Computed values

compound	symmetry	system	functional	result
Ba$_2$CaB$_2$O$_6$	C2/m	-	Boltzmann equation in r²SCAN	r2SCAN direction-averaged lattice thermal conductivity κ$_L$ at room temperature 2.64 W/(m K)
MoN$_2$	P6$_3$/mmc	temperature: 300	Boltzmann equation in r²SCAN	r2SCAN direction-averaged lattice thermal conductivity κ$_L$ at room temperature 129.2 W/(m K); lowest directional κ$_L$ at room temperature (r2SCAN, phonon BTE) 124.90 W/(m K); lattice thermal conductivity anisotropy ratio κ$_{max}$/κ$_{min}$ at room temperature (BTE, r2SCAN) 1.10; average phonon linewidth-to-frequency ratio at room temperature from the Boltzmann transport equation with r2SCAN 0.2 %; coherence fraction κ$_C$/(κ$_P$ + κ$_C$) at room temperature from r2SCAN BTE calculations 0.0 %